{"compound": "TaNbCrFe", "space_group": "F-43m", "method": "r²SCAN", "sizes of spin moments (with spin-orbit coupling, Cr) [μB]": 0.25, "sizes of spin moments (with spin-orbit coupling, Fe) [μB]": 1.12}
{"compound": "Sr2AlUS6", "space_group": "P21/c", "method": "r²SCAN", "sizes of spin moments (with spin-orbit coupling, U) [μB]": 1.07}
{"compound": "CoPt", "space_group": "I4_1/amd, tetragonal", "method": "r²SCAN", "sizes of spin moments (with spin-orbit coupling, Co) [μB]": 2.13, "sizes of spin moments (with spin-orbit coupling, Pt) [μB]": 0.40, "net spin moment (with spin-orbit coupling) [μB per formula unit]": 2.38}
{"compound": "IrMnO6Pd", "space_group": "P-31c, trigonal", "method": "r2SCAN+U", "sizes of spin moments (with spin-orbit coupling, Mn) [μB]": 3.84, "sizes of spin moments (with spin-orbit coupling, Ir) [μB]": 0.80, "sizes of spin moments (with spin-orbit coupling, O) [μB]": 0.16, "net spin moment (with spin-orbit coupling) [μB per formula unit]": 2.18}
{"compound": "TlYCrBr6", "space_group": "C2", "method": "r2SCAN+U+rVV10", "sizes of spin moments (with spin-orbit coupling, Cr) [μB]": 3.58, "net spin moment (with spin-orbit coupling) [μB per formula unit]": 4.00}
{"compound": "O6PtRb3Sr2", "space_group": "C2/m, monoclinic", "method": "r²SCAN", "sizes of spin moments (with spin-orbit coupling, Pt) [μB]": 0.16}
{"compound": "BaBiCa", "space_group": "P4/nmm, tetragonal", "method": "r2SCAN+rVV10", "sizes of spin moments (with spin-orbit coupling, Ba) [μB]": 0.15, "sizes of spin moments (with spin-orbit coupling, Ca) [μB]": 0.20, "net spin moment (with spin-orbit coupling) [μB per formula unit]": 0.97}
{"compound": "O3PuSr", "space_group": "Imma, orthorhombic", "method": "r²SCAN", "sizes of spin moments (with spin-orbit coupling, Pu) [μB]": 3.36}